## Au2AgIn [Fm-3m, No. 225]
r2SCAN results
plasma frequency: 8.47 eV
rms band velocity at the Fermi level: 13.9 ×10⁵ m/s
resistivity–mean free path product (ρλ): 9.55 ×10⁻¹⁶ Ω m²

## Hf3Mn2In [P4/mmm, No. 123]
r2SCAN results
plasma frequency: 2.85 eV
rms band velocity at the Fermi level: 4.07 ×10⁵ m/s
resistivity–mean free path product (ρλ): 27.5 ×10⁻¹⁶ Ω m²
lowest plasma frequency ω_p: 1.68 eV
maximum plasma frequency: 3.28 eV
product of bulk resistivity and mean free path (ρ_0λ) along the optimal axis: 20.5 ×10⁻¹⁶ Ω m²

## PrMo6S8 [R-3, No. 148]
r2SCAN results
plasma frequency: 1.41 eV
rms band velocity at the Fermi level: 1.87 ×10⁵ m/s
resistivity–mean free path product (ρλ): 47.9 ×10⁻¹⁶ Ω m²
lowest plasma frequency ω_p: 1.08 eV
maximum plasma frequency: 1.91 eV
product of bulk resistivity and mean free path (ρ_0λ) along the optimal axis: 25.3 ×10⁻¹⁶ Ω m²

## Zr5AlPb2 [I4/mcm, No. 140]
r2SCAN results
plasma frequency: 2.35 eV
rms band velocity at the Fermi level: 2.33 ×10⁵ m/s
resistivity–mean free path product (ρλ): 24.0 ×10⁻¹⁶ Ω m²
lowest plasma frequency ω_p: 1.91 eV
maximum plasma frequency: 3.04 eV
product of bulk resistivity and mean free path (ρ_0λ) along the optimal axis: 15.6 ×10⁻¹⁶ Ω m²

## ScZr3Al2 [Pnma, No. 62]
r2SCAN results
plasma frequency: 2.06 eV
rms band velocity at the Fermi level: 2.23 ×10⁵ m/s
resistivity–mean free path product (ρλ): 29.8 ×10⁻¹⁶ Ω m²
lowest plasma frequency ω_p: 1.33 eV
maximum plasma frequency: 2.87 eV
product of bulk resistivity and mean free path (ρ_0λ) along the optimal axis: 18.6 ×10⁻¹⁶ Ω m²

## Pa2MgIr2 [P4/mbm, No. 127]
r2SCAN results
plasma frequency: 2.52 eV
rms band velocity at the Fermi level: 2.22 ×10⁵ m/s
resistivity–mean free path product (ρλ): 20.5 ×10⁻¹⁶ Ω m²
lowest plasma frequency ω_p: 2.39 eV
maximum plasma frequency: 2.77 eV
product of bulk resistivity and mean free path (ρ_0λ) along the optimal axis: 14.7 ×10⁻¹⁶ Ω m²

## ordered Sr0.75Ca0.25Zn2 [R3m, No. 160]
r2SCAN results
plasma frequency: 4.96 eV
rms band velocity at the Fermi level: 5.82 ×10⁵ m/s
resistivity–mean free path product (ρλ): 12.6 ×10⁻¹⁶ Ω m²
lowest plasma frequency ω_p: 4.86 eV
maximum plasma frequency: 5.01 eV
product of bulk resistivity and mean free path (ρ_0λ) along the optimal axis: 12.3 ×10⁻¹⁶ Ω m²

## Zr2AgIn [I4/mmm, No. 139]
r2SCAN results
plasma frequency: 4.59 eV
rms band velocity at the Fermi level: 5.21 ×10⁵ m/s
resistivity–mean free path product (ρλ): 13.0 ×10⁻¹⁶ Ω m²
lowest plasma frequency ω_p: 3.14 eV
maximum plasma frequency: 5.16 eV
product of bulk resistivity and mean free path (ρ_0λ) along the optimal axis: 10.5 ×10⁻¹⁶ Ω m²

## La3IrSn [Pnma, No. 62]
r2SCAN results
plasma frequency: 1.56 eV
rms band velocity at the Fermi level: 2.11 ×10⁵ m/s
resistivity–mean free path product (ρλ): 45.5 ×10⁻¹⁶ Ω m²
lowest plasma frequency ω_p: 0.95 eV
maximum plasma frequency: 1.80 eV
product of bulk resistivity and mean free path (ρ_0λ) along the optimal axis: 34.3 ×10⁻¹⁶ Ω m²

## LaPd4Ga8 [I4/mmm]
r2SCAN results
plasma frequency: 4.46 eV
rms band velocity at the Fermi level: 6.61 ×10⁵ m/s
resistivity–mean free path product (ρλ): 17.3 ×10⁻¹⁶ Ω m²
lowest plasma frequency ω_p: 3.73 eV
maximum plasma frequency: 4.78 eV
product of bulk resistivity and mean free path (ρ_0λ) along the optimal axis: 15.3 ×10⁻¹⁶ Ω m²

## ordered TiPdIn0.5Ga0.5 [P-6m2, No. 187]
r2SCAN results
plasma frequency: 2.64 eV
rms band velocity at the Fermi level: 2.75 ×10⁵ m/s
resistivity–mean free path product (ρλ): 21.2 ×10⁻¹⁶ Ω m²
lowest plasma frequency ω_p: 2.61 eV
maximum plasma frequency: 2.66 eV
product of bulk resistivity and mean free path (ρ_0λ) along the optimal axis: 20.1 ×10⁻¹⁶ Ω m²

## Y4Au3Si [Pmm2]
r2SCAN results
plasma frequency: 2.92 eV
rms band velocity at the Fermi level: 3.95 ×10⁵ m/s
resistivity–mean free path product (ρλ): 25.4 ×10⁻¹⁶ Ω m²
lowest plasma frequency ω_p: 1.22 eV
maximum plasma frequency: 3.99 eV
product of bulk resistivity and mean free path (ρ_0λ) along the optimal axis: 12.9 ×10⁻¹⁶ Ω m²

## Y3IrZn3 [C2/m, No. 12]
r2SCAN results
plasma frequency: 2.93 eV
rms band velocity at the Fermi level: 3.02 ×10⁵ m/s
resistivity–mean free path product (ρλ): 18.8 ×10⁻¹⁶ Ω m²
lowest plasma frequency ω_p: 2.04 eV
maximum plasma frequency: 3.84 eV
product of bulk resistivity and mean free path (ρ_0λ) along the optimal axis: 11.6 ×10⁻¹⁶ Ω m²

## Mg12Ag2Ga5 [C2/m, No. 12]
r2SCAN results
plasma frequency: 4.22 eV
rms band velocity at the Fermi level: 6.61 ×10⁵ m/s
resistivity–mean free path product (ρλ): 19.8 ×10⁻¹⁶ Ω m²
lowest plasma frequency ω_p: 3.59 eV
maximum plasma frequency: 4.93 eV
product of bulk resistivity and mean free path (ρ_0λ) along the optimal axis: 14.9 ×10⁻¹⁶ Ω m²

## CaY2Ni4Ga2 [C2/m, No. 12]
r2SCAN results
plasma frequency: 3.36 eV
rms band velocity at the Fermi level: 3.53 ×10⁵ m/s
resistivity–mean free path product (ρλ): 17.1 ×10⁻¹⁶ Ω m²
lowest plasma frequency ω_p: 2.37 eV
maximum plasma frequency: 4.47 eV
product of bulk resistivity and mean free path (ρ_0λ) along the optimal axis: 10.8 ×10⁻¹⁶ Ω m²

## La6Ir2PtN [P21/c, No. 14]
r2SCAN results
plasma frequency: 1.78 eV
rms band velocity at the Fermi level: 2.01 ×10⁵ m/s
resistivity–mean free path product (ρλ): 34.3 ×10⁻¹⁶ Ω m²
lowest plasma frequency ω_p: 1.68 eV
maximum plasma frequency: 1.91 eV
product of bulk resistivity and mean free path (ρ_0λ) along the optimal axis: 30.6 ×10⁻¹⁶ Ω m²

## V2FePt [P4/mmm, No. 123]
r2SCAN results
plasma frequency: 4.52 eV
rms band velocity at the Fermi level: 3.86 ×10⁵ m/s
resistivity–mean free path product (ρλ): 9.81 ×10⁻¹⁶ Ω m²
lowest plasma frequency ω_p: 2.57 eV
maximum plasma frequency: 5.23 eV
product of bulk resistivity and mean free path (ρ_0λ) along the optimal axis: 7.21 ×10⁻¹⁶ Ω m²

## Ta6CoRu5 [C2/m]
r2SCAN results
plasma frequency: 2.71 eV
rms band velocity at the Fermi level: 2.79 ×10⁵ m/s
resistivity–mean free path product (ρλ): 21.4 ×10⁻¹⁶ Ω m²
lowest plasma frequency ω_p: 2.22 eV
maximum plasma frequency: 3.25 eV
product of bulk resistivity and mean free path (ρ_0λ) along the optimal axis: 14.6 ×10⁻¹⁶ Ω m²

## Ni2Al [C2/m, No. 12]
r2SCAN results
plasma frequency: 4.71 eV
rms band velocity at the Fermi level: 4.72 ×10⁵ m/s
resistivity–mean free path product (ρλ): 11.0 ×10⁻¹⁶ Ω m²
lowest plasma frequency ω_p: 3.05 eV
maximum plasma frequency: 6.17 eV
product of bulk resistivity and mean free path (ρ_0λ) along the optimal axis: 6.78 ×10⁻¹⁶ Ω m²

## Co2Ni3Pd [R-3m, No. 166]
r2SCAN results
plasma frequency: 6.24 eV
rms band velocity at the Fermi level: 4.30 ×10⁵ m/s
resistivity–mean free path product (ρλ): 7.10 ×10⁻¹⁶ Ω m²
lowest plasma frequency ω_p: 5.11 eV
maximum plasma frequency: 6.74 eV
product of bulk resistivity and mean free path (ρ_0λ) along the optimal axis: 5.63 ×10⁻¹⁶ Ω m²

## Ni5SbAs [P4/mmm]
r2SCAN results
plasma frequency: 4.40 eV
rms band velocity at the Fermi level: 3.51 ×10⁵ m/s
resistivity–mean free path product (ρλ): 9.99 ×10⁻¹⁶ Ω m²
lowest plasma frequency ω_p: 4.23 eV
maximum plasma frequency: 4.48 eV
product of bulk resistivity and mean free path (ρ_0λ) along the optimal axis: 9.26 ×10⁻¹⁶ Ω m²

## Sc3Pd2Ag [P4/mmm]
r2SCAN results
plasma frequency: 5.76 eV
rms band velocity at the Fermi level: 6.01 ×10⁵ m/s
resistivity–mean free path product (ρλ): 9.18 ×10⁻¹⁶ Ω m²
lowest plasma frequency ω_p: 4.90 eV
maximum plasma frequency: 6.14 eV
product of bulk resistivity and mean free path (ρ_0λ) along the optimal axis: 8.29 ×10⁻¹⁶ Ω m²

## Li3Ba2HgSb4 [P-4m2, No. 115]
r²SCAN+rVV10 results
plasma frequency: 4.34 eV
rms band velocity at the Fermi level: 15.0 ×10⁵ m/s
resistivity–mean free path product (ρλ): 39.1 ×10⁻¹⁶ Ω m²
lowest plasma frequency ω_p: 0.24 eV
maximum plasma frequency: 5.32 eV
product of bulk resistivity and mean free path (ρ_0λ) along the optimal axis: 26.1 ×10⁻¹⁶ Ω m²

## V4MoSn [Cmmm, No. 65]
r2SCAN results
plasma frequency: 2.11 eV
rms band velocity at the Fermi level: 1.79 ×10⁵ m/s
resistivity–mean free path product (ρλ): 21.6 ×10⁻¹⁶ Ω m²
lowest plasma frequency ω_p: 2.00 eV
maximum plasma frequency: 2.27 eV
product of bulk resistivity and mean free path (ρ_0λ) along the optimal axis: 19.6 ×10⁻¹⁶ Ω m²

## Y2Ag [Pnma, No. 62]
r2SCAN results
plasma frequency: 1.97 eV
rms band velocity at the Fermi level: 2.15 ×10⁵ m/s
resistivity–mean free path product (ρλ): 30.8 ×10⁻¹⁶ Ω m²
lowest plasma frequency ω_p: 1.80 eV
maximum plasma frequency: 2.26 eV
product of bulk resistivity and mean free path (ρ_0λ) along the optimal axis: 22.9 ×10⁻¹⁶ Ω m²

## YMnFeP2 [I-4m2, No. 119]
r2SCAN results
plasma frequency: 2.08 eV
rms band velocity at the Fermi level: 2.81 ×10⁵ m/s
resistivity–mean free path product (ρλ): 34.1 ×10⁻¹⁶ Ω m²
lowest plasma frequency ω_p: 1.80 eV
maximum plasma frequency: 2.55 eV
product of bulk resistivity and mean free path (ρ_0λ) along the optimal axis: 25.3 ×10⁻¹⁶ Ω m²

## AgAu3ZnGa [P21/m, No. 11]
r2SCAN results
plasma frequency: 6.36 eV
rms band velocity at the Fermi level: 9.91 ×10⁵ m/s
resistivity–mean free path product (ρλ): 12.8 ×10⁻¹⁶ Ω m²
lowest plasma frequency ω_p: 6.21 eV
maximum plasma frequency: 6.48 eV
product of bulk resistivity and mean free path (ρ_0λ) along the optimal axis: 12.3 ×10⁻¹⁶ Ω m²

## Ca2CuZn [P4/mmm, No. 123]
r2SCAN results
plasma frequency: 5.95 eV
rms band velocity at the Fermi level: 6.48 ×10⁵ m/s
resistivity–mean free path product (ρλ): 10.4 ×10⁻¹⁶ Ω m²
lowest plasma frequency ω_p: 5.93 eV
maximum plasma frequency: 6.00 eV
product of bulk resistivity and mean free path (ρ_0λ) along the optimal axis: 10.3 ×10⁻¹⁶ Ω m²

## ScMgZn4 [P6/mmm, No. 191]
r2SCAN results
plasma frequency: 5.92 eV
rms band velocity at the Fermi level: 6.73 ×10⁵ m/s
resistivity–mean free path product (ρλ): 10.9 ×10⁻¹⁶ Ω m²
lowest plasma frequency ω_p: 5.46 eV
maximum plasma frequency: 6.75 eV
product of bulk resistivity and mean free path (ρ_0λ) along the optimal axis: 9.69 ×10⁻¹⁶ Ω m²

## Pd7InAs2 [I4/mmm]
r2SCAN results
plasma frequency: 4.24 eV
rms band velocity at the Fermi level: 5.36 ×10⁵ m/s
resistivity–mean free path product (ρλ): 17.6 ×10⁻¹⁶ Ω m²
lowest plasma frequency ω_p: 4.18 eV
maximum plasma frequency: 4.36 eV
product of bulk resistivity and mean free path (ρ_0λ) along the optimal axis: 17.5 ×10⁻¹⁶ Ω m²

## Ca3PtGa3Si2 [P-62m, No. 189]
r2SCAN results
plasma frequency: 3.42 eV
rms band velocity at the Fermi level: 5.73 ×10⁵ m/s
resistivity–mean free path product (ρλ): 26.1 ×10⁻¹⁶ Ω m²
lowest plasma frequency ω_p: 2.88 eV
maximum plasma frequency: 3.66 eV
product of bulk resistivity and mean free path (ρ_0λ) along the optimal axis: 23.6 ×10⁻¹⁶ Ω m²

## TiCoRhZn [F-43m, No. 216]
r2SCAN results
plasma frequency: 2.62 eV
rms band velocity at the Fermi level: 3.88 ×10⁵ m/s
resistivity–mean free path product (ρλ): 30.2 ×10⁻¹⁶ Ω m²